First-principles data

[HSE06 hybrid DFT] Na6PdF8 (space group Fm-3m): volume of the conventional unit cell (Z = 4) = 814.2 Å³, volume per atom = 13.57 Å³
[r2SCAN meta-GGA] Mo2Ti3Si3N (space group #193): volume of the conventional unit cell = 241.0 Å³, number of atoms in the cell = 18
[MACE-MPA-0 (machine-learned potential)] Ca5Bi2O2 (calcium bismuth oxide) (space group #123): volume of the conventional unit cell = 225.7 Å³, number of atoms in the cell = 9
[DFT-LDA] Co2Sn3Si (cobalt tin silicide) (space group #224): volume of the conventional unit cell (12 atoms) = 204.2 Å³, volume per atom = 17.02 Å³